First-principles data

Crystal & Space group & Method & Density of states within about 0.2 eV of the Fermi level [states/eV per atom] \\
\hline
Nb5Cu & Cmmm & r²SCAN+rVV10 & 1.022 \\